| compound | symmetry | functional | result |
|---|---|---|---|
| BaSeF6 | R-3m, no. 166 | r2SCAN shifted to the HSE06 gap | direct optical absorption onset E_onset at 1 μm⁻¹ 5.31 eV; theoretical optical absorption onset relative to E_g 0.11 eV; direct optical absorption onset E_onset at 10 μm⁻¹ 5.35 eV; direct absorption coefficient at 589 nm 0.00 per μm; maximum theoretical PV efficiency for a 0.5-micrometer-thick absorber (direct absorption only) 0.0 % |
| Rb3Y2PuTe6 | C2/m, no. 12 | r2SCAN+rVV10 | E_form -1.59 eV/atom |